First-principles data

At the r2SCAN+rVV10 level, Ia-3 Y2O3(110) on Pm-3m Sr3BiN(110) shows a separation work of 0.92 J/m^2, a shortest nearest-neighbour distance across the interface of 2.39 Å and an interface dipole (ID) of -0.35 eV. At the r²SCAN level, Nb2Ga3 in #43 shows an absorption cross section per particle volume (C_abs/V) for a small sphere immersed in water, 400 to 700 nm of 12 μm²/μm³ and an absorption cross section per particle volume (C_abs/V) for a small sphere immersed in water, 700 to 1350 nm of 5.6 μm²/μm³. According to r2SCANh, Ag16Cd8GeSi7S32 in #8 has a formation energy of -0.59 eV per atom. At the r²SCAN level, CdH2Se2O8 in #14 shows an energy above the ground-state hull of 11 meV atom⁻¹, a cohesion energy of 3.44 eV per atom and a mass density of 3.75 g cm⁻³.